First-principles data

When cubic Rh<sub>4</sub>Mg<sub>3</sub>As (Im-3m, #229) is calculated with r2SCAN, quasi-harmonic to first order, at constant pressure, with the electrons' part, if any, the heat capacity at constant pressure at 300 K by r2SCAN is 188.8 J/(mol K).
We ran DFT-PBEsol on Li3In2 (R-3m) and found that its lowest optical phonon at the zone centre (negative if imaginary) is 98.26 cm⁻¹, its mean linear thermal expansion coefficient at 300 K is 27.27 10⁻⁶/K, its thermal expansion coefficient across the c axis at 300 K is 27.89 10⁻⁶/K, its thermal expansion coefficient along the c axis at 300 K is 26.03 10⁻⁶/K, its mean Grüneisen parameter at 300 K is 1.363 and its heat capacity at constant pressure at 300 K is 117.65 J/(mol K).
We ran DFT-PBEsol on L21 SnNi<sub>2</sub>Hf and found that its lowest optical phonon at the zone centre (negative if imaginary) is 118.0 cm⁻¹, its mean linear thermal expansion coefficient at 300 K is 12.84 10⁻⁶/K, its mean Grüneisen parameter at 300 K is 2.431, its heat capacity at constant pressure at 300 K is 100.40 J/(mol K) and its entropy at 298.15 K is 156.96 J/(mol K).
When tetragonal InNaTe<sub>2</sub> (I4/mcm, #140) (element: Na) is calculated with r2SCAN, harmonic, the ratio of the lowest phonon gap's upper edge to its lower (1 if there is no gap) by r2SCAN is 1, the zero-point energy by r2SCAN is 17.0 meV per atom, the vibrational entropy at 298 K by r2SCAN is 197.6 J/(mol K), the harmonic heat capacity at 298 K by r2SCAN is 97.6 J/(mol K) and the mean frequency of Na's vibrations by r2SCAN is 75 cm⁻¹.
We ran a learned potential, harmonic, on a structure that the potential relaxed and DFT didn't on orthorhombic In<sub>2</sub>Na (Imma, #74) and found that its ratio of the lowest phonon gap's upper edge to its lower (1 if there is no gap) by a learned potential is 1, its zero-point energy by a learned potential is 18.8 meV per atom and its vibrational entropy at 298 K by a learned potential is 138.6 J/(mol K).
We ran r2SCAN, harmonic on triclinic MoLi<sub>4</sub>O<sub>5</sub> (P-1, #2) and found that its ratio of the lowest phonon gap's upper edge to its lower (1 if there is no gap) by r2SCAN is 1, its zero-point energy by r2SCAN is 72.6 meV per atom and its vibrational entropy at 298 K by r2SCAN is 159 J/(mol K).
When beta-HgS (F-43m) is calculated with DFT-PBEsol, the mean Grüneisen parameter at 300 K is 0.264, the heat capacity at constant pressure at 300 K is 47.02 J/(mol K) and the entropy at 298.15 K is 88.20 J/(mol K). As measured, HgS (F-43m) has a heat capacity of 48.8 J/(mol K) (sphalerite, 300 K) and a standard entropy of 19.9 cal/(mol K) (metacinnabar).
When wurtzite boron nitride (BN) is calculated with DFT-PBEsol, the mean linear thermal expansion coefficient at 300 K is 1.587 10⁻⁶/K, the mean Grüneisen parameter at 300 K is 0.798, the heat capacity at constant pressure at 300 K is 16.402 J/(mol K) and the entropy at 298.15 K is 6.770 J/(mol K). In the lab, BN (P63mc) shows a linear thermal expansion coefficient of 2.7 10⁻⁶/K (wurtzite (w-BN)) and a heat capacity of 16.51 J/(mol K) (w-BN (wurtzite), 300 K). In the lab, BN (phase not stated) shows a standard entropy of 14.8 J/(mol K) (298 K).
When RbSr3BiO6 (R-3c) (element: Sr) is calculated with r2SCAN, harmonic, the ratio of the lowest phonon gap's upper edge to its lower (1 if there is no gap) by r2SCAN is 1, the zero-point energy by r2SCAN is 45.7 meV per atom, the vibrational entropy at 298 K by r2SCAN is 307 J/(mol K), the mean frequency of Sr's vibrations by r2SCAN is 122 cm⁻¹, the mean force constant of Sr by r2SCAN is 94 N/m and the root-mean-square displacement of Sr along one axis at 0 K by r2SCAN is 0.0439 Å.
We ran DFT-PBEsol on TiPdGe (F-43m) and found that its lowest optical phonon at the zone centre (negative if imaginary) is 207.3 cm⁻¹, its mean electronic relative permittivity is 21.58, its mean linear thermal expansion coefficient at 300 K is 7.852 10⁻⁶/K, its mean Grüneisen parameter at 300 K is 1.563, its heat capacity at constant pressure at 300 K is 70.05 J/(mol K) and its entropy at 298.15 K is 88.65 J/(mol K).
We ran PBEsol+DMFT at 600 K with a fixed double counting, paramagnetic on cubic SnTiNi<sub>2</sub> (Fm-3m, #225) (double counting: fixed, kelvin: 600) and found that its paramagnet's gap by DMFT is 0.0 eV, its mass enhancement by DMFT is 1.3, its electronic heat capacity coefficient γ by DMFT, per formula unit is 6.8 mJ/(mol K²), its paramagnet's largest lasting local moment along one axis by DMFT is 0.1 μB and its largest instantaneous local moment along one axis by DMFT is 1.62 μB. Experiment gives SnTiNi2 (Heusler, Fm-3m) a band gap of 0 eV (a metal, no gap) and a Sommerfeld coefficient of 6.88 mJ/(mol K²).
We ran self-consistent phonons (a learned potential corrected by PBEsol, on DFT's structure as the potential relaxed it when warm) on trigonal Pb<sub>2</sub>BO<sub>3</sub>Br (P321, #150) and found that its temperature from which it is stable by SCPH in a potential corrected to PBEsol is 0.0 K, its static frequency of the softest mode that doubles the cell at 300 K by SCPH in a potential corrected to PBEsol is 22 cm⁻¹, its static frequency of the lowest optical mode at Γ at 300 K by SCPH in a potential corrected to PBEsol is 58 cm⁻¹, its static frequency of the lowest optical mode at Γ, if it's polar, at 300 K by SCPH in a potential corrected to PBEsol is 58 cm⁻¹, its lowest static frequency in the superlattice at 300 K by SCPH in a potential corrected to PBEsol is 22 cm⁻¹ and its vibrational entropy at 300 K by SCPH in a potential corrected to PBEsol is 217.7 J/(mol K).
When BaNb3O6 (P-62m) is calculated with PET-MAD, harmonic, at constant volume, on a structure that the potential relaxed and DFT didn't, the harmonic heat capacity at 298 K by a learned potential is 193 J/(mol K).
We ran r2SCAN+U, harmonic, at constant volume on tetragonal WLi<sub>4</sub>O<sub>5</sub> (I4, #79) and found that its harmonic heat capacity at 298 K by r2SCAN+U is 183 J/(mol K).
When hexagonal TaZrN<sub>2</sub> (P6<sub>3</sub>/mmc, #194) is calculated with PBEsol, quasi-harmonic to first order, at constant pressure, the heat capacity at constant pressure at 300 K by PBEsol is 79.6 J/(mol K).
When monoclinic TlBSe<sub>3</sub> (Cc, #9) is calculated with PET-OMAD, harmonic (on a structure that the potential relaxed and DFT didn't), the ratio of the lowest phonon gap's upper edge to its lower (1 if there is no gap) by a learned potential is 1.12, the zero-point energy by a learned potential is 38.7 meV per atom, the vibrational entropy at 298 K by a learned potential is 197.5 J/(mol K) and the harmonic heat capacity at 298 K by a learned potential is 109.5 J/(mol K).
When Li2SiTeO6 (C2) is calculated with PBEsol, harmonic, the ratio of the lowest phonon gap's upper edge to its lower (1 if there is no gap) by PBEsol is 1, the zero-point energy by PBEsol is 83.4 meV per atom and the vibrational entropy at 298 K by PBEsol is 135 J/(mol K).
When Y2Ge2O7 (P41212) is calculated with a learned potential, harmonic, at constant volume, on a structure that the potential relaxed and DFT didn't, the harmonic heat capacity at 298 K by a learned potential is 201 J/(mol K).
When cubic Rh<sub>6</sub>LaSr<sub>4</sub>P<sub>6</sub> (Im-3m, #229) is calculated with PBEsol, quasi-harmonic to first order, at constant pressure, with the electrons' part, if any, the heat capacity at constant pressure at 300 K by PBEsol is 405 J/(mol K).
We ran DFT-PBEsol on tetragonal Ti<sub>2</sub>CN (P4/mmm, #123) and found that its entropy at 298.15 K is 52.68 J/(mol K).
We ran PBEsol, harmonic on CoSb2O6 (P-31m) and found that its vibrational entropy at 298 K by PBEsol is 165.6 J/(mol K), its lowest phonon among the waves that double the cell (negative if imaginary) by PBEsol is 76 cm⁻¹, its highest phonon at Γ without the LO shift by PBEsol is 613 cm⁻¹, its mean phonon frequency by PBEsol is 366 cm⁻¹, its zero-point energy by PBEsol is 68.1 meV per atom and its ratio of the lowest phonon gap's upper edge to its lower (1 if there is no gap) by PBEsol is 1.13.
When LiAg2Si (Fm-3m) is calculated with PET-OMAD-S (machine-learned potential), the lowest optical phonon at the zone centre (negative if imaginary) is 99.02 cm⁻¹, the mean linear thermal expansion coefficient at 300 K is 22.67 10⁻⁶/K, the mean Grüneisen parameter at 300 K is 2.319, the heat capacity at constant pressure at 300 K is 95.76 J/(mol K) and the entropy at 298.15 K is 139.04 J/(mol K).
When PtAu2 (I4/mmm) (element: Au) is calculated with PBEsol, harmonic, the ratio of the lowest phonon gap's upper edge to its lower (1 if there is no gap) by PBEsol is 1, the zero-point energy by PBEsol is 19.4 meV per atom, the vibrational entropy at 298 K by PBEsol is 132.6 J/(mol K), the mean frequency of Au's vibrations by PBEsol is 103 cm⁻¹, the mean force constant of Au by PBEsol is 139 N/m and the root-mean-square displacement of Au along one axis at 0 K by PBEsol is 0.0314 Å.
When trigonal Pb<sub>3</sub>Se<sub>2</sub>Te (P-3m1, #164) is calculated with PET-OMAD-S (machine-learned potential), the lowest optical phonon at the zone centre (negative if imaginary) is 41.94 cm⁻¹, the mean linear thermal expansion coefficient at 300 K is 24.30 10⁻⁶/K, the thermal expansion coefficient across the c axis at 300 K is 27.97 10⁻⁶/K, the thermal expansion coefficient along the c axis at 300 K is 16.97 10⁻⁶/K, the mean Grüneisen parameter at 300 K is 2.409 and the heat capacity at constant pressure at 300 K is 155.64 J/(mol K).
When cubic ordered BeTe<sub>0.25</sub>S<sub>0.75</sub> (P-43m, #215) is calculated with DFT-PBEsol, the mean linear thermal expansion coefficient at 300 K is 6.863 10⁻⁶/K, the mean Grüneisen parameter at 300 K is 0.877, the heat capacity at constant pressure at 300 K is 38.20 J/(mol K) and the entropy at 298.15 K is 36.54 J/(mol K).
When B4 magnesium oxide (MgO) is calculated with DFT-PBEsol, the lowest optical phonon at the zone centre (negative if imaginary) is 192.1 cm⁻¹, the mean Grüneisen parameter at 300 K is 0.500, the heat capacity at constant pressure at 300 K is 36.56 J/(mol K) and the entropy at 298.15 K is 30.24 J/(mol K). As measured, MgO (Fm-3m) has a Grüneisen parameter of 1.59 (298 K) and a heat capacity of 37.15 J/(mol K) (single crystal, 298 K, macrocrystal). As measured, MgO (periclase, Fm-3m) has a standard entropy of 26.94 J/(mol K) (298 K).
We ran DFT-PBEsol on hexagonal titanium diboride (TiB2) and found that its mean linear thermal expansion coefficient at 300 K is 4.689 10⁻⁶/K, its mean Grüneisen parameter at 300 K is 1.291, its heat capacity at constant pressure at 300 K is 43.68 J/(mol K) and its entropy at 298.15 K is 27.165 J/(mol K). Experimentally, it has a linear thermal expansion coefficient of 7.8 10⁻⁶/K, a heat capacity of 10.58 cal/(mol K) (298 K) and a standard entropy of 6.8 cal/(mol K) (298 K).
When trigonal GaBP<sub>2</sub> (P3m1, #156) is calculated with DFT-PBEsol, the entropy at 298.15 K is 75.44 J/(mol K).
We ran a learned potential, harmonic, at constant volume, on a structure that the potential relaxed and DFT didn't on monoclinic NaRbSiO<sub>3</sub> (P2<sub>1</sub>, #4) and found that its harmonic heat capacity at 298 K by a learned potential is 111.6 J/(mol K).
We ran PET-OMAD-S (machine-learned potential) on trigonal MoTaC<sub>2</sub> (P-3m1, #164) and found that its lowest optical phonon at the zone centre (negative if imaginary) is 145.9 cm⁻¹, its mean linear thermal expansion coefficient at 300 K is 5.792 10⁻⁶/K, its thermal expansion coefficient across the c axis at 300 K is 8.192 10⁻⁶/K, its thermal expansion coefficient along the c axis at 300 K is 0.993 10⁻⁶/K, its mean Grüneisen parameter at 300 K is 1.901 and its heat capacity at constant pressure at 300 K is 75.68 J/(mol K).
When trigonal YLi<sub>3</sub>Sb<sub>2</sub> (P-3m1, #164) (element: Sb) is calculated with PBEsol, harmonic, the ratio of the lowest phonon gap's upper edge to its lower (1 if there is no gap) by PBEsol is 1.21, the zero-point energy by PBEsol is 39.1 meV per atom, the vibrational entropy at 298 K by PBEsol is 183.6 J/(mol K), the mean frequency of Sb's vibrations by PBEsol is 103 cm⁻¹, the mean force constant of Sb by PBEsol is 92 N/m and the root-mean-square displacement of Sb along one axis at 0 K by PBEsol is 0.0391 Å.
We ran PET-OMAD-S (machine-learned potential) on Nowotny–Juza MgLiAs and found that its mean linear thermal expansion coefficient at 300 K is 15.36 10⁻⁶/K, its mean Grüneisen parameter at 300 K is 1.173, its heat capacity at constant pressure at 300 K is 68.40 J/(mol K) and its entropy at 298.15 K is 81.60 J/(mol K).